DFT results

r2SCAN+rVV10 predicts that Ti5Sc2B8C3 (P-3m1, no. 164) (partner: Cu(001), face: (1 1 0)) has a work of adhesion to Cu(001) by r2SCAN+rVV10 of 3.67 J/m².